First-principles data

formula; theory; energy difference ΔE with respect to the wurtzite phase [meV atom⁻¹]
beta-BeO; PET-OMAD-S (machine-learned potential); 17.27